Calculated properties

We ran r2SCAN+rVV10 on half-Heusler MgCuSb and found that its unit cell volume (Z = 4) is 234.1 Å³ and its volume per atom is 19.51 Å³.

We ran PBE on anti-K2NiF4-type Sr4Sb2O and found that its unit cell volume (Z = 2) is 436.1 Å³.

We ran PBEsol on Sc4AlGaN6 [C2/m, monoclinic] and found that its unit cell volume (Z = 2) is 251.0 Å³.

When NaLa2Th2Os [P-3m1, trigonal] is calculated with PBEsol, the unit cell volume is 198.8 Å³ and the number of formula units Z is 1.